Ir4Mn3Al in Im-3m by r²SCAN -> unit cell volume (16 atoms) 220.2 Å³
C5H6N3NaO7 in P21/m by r²SCAN+rVV10 -> unit cell volume 421.5 Å³, number of atoms in the cell 44
Mg4IrRhGe2 in P-6m2, hexagonal by LDA -> unit cell volume (Z = 1) 134.8 Å³
InAl4As5 in P21, monoclinic by r²SCAN+rVV10 -> unit cell volume (20 atoms) 473.2 Å³
Cd3GaC in Pm-3m, cubic by r²SCAN -> unit cell volume 98.14 Å³, number of formula units Z 1
Hf2Nb2C3 in P-1 by PET-OMAD-S (machine-learned potential) -> unit cell volume (7 atoms) 92.12 Å³
LiCa2AgCl6 in R3, rhombohedral by N12 -> unit cell volume (hexagonal axes, 30 atoms) 723.8 Å³
Heusler Fe2MnSi by rev-vdW-DF2 -> unit cell volume (Z = 4) 172.0 Å³, volume per atom 10.75 Å³
Ga2S2Te in I41md, tetragonal by WC -> unit cell volume (20 atoms) 508.9 Å³, volume per atom 25.45 Å³
Ni4InBi in P-6m2, hexagonal by GGA-PBEsol -> unit cell volume 84.66 Å³, number of formula units Z 1
InGa4P5 in Imm2, orthorhombic by HSE -> unit cell volume 427.5 Å³, number of formula units Z 2
Li2SrGeS4 in I-42m, tetragonal by r²SCAN -> unit cell volume 336.8 Å³, number of formula units Z 2